Simulation summary

Compound & Space group & Method & Result \\
\hline
orthorhombic Al₂Co₃Ge₂ & Immm, no. 71 & DFT-LDA & density of states within about 0.2 eV of the Fermi energy 0.480 states/eV per atom \\
cubic AgPd₃ & Pm3̄m, no. 221 & r2SCAN+D3(BJ)-ATM & density of states within about 0.2 eV of the Fermi energy 0.979 states/eV per atom; direction-averaged Drude plasma frequency 6.686 eV; directionally averaged resistivity–mean free path product 6.739 10⁻¹⁶ Ω m² \\